Simulation summary

HSE gives Cd₃Zn₃S₄Se₂ (Cm) a unit cell volume of 566.9 Å³ and a number of formula units Z of 2.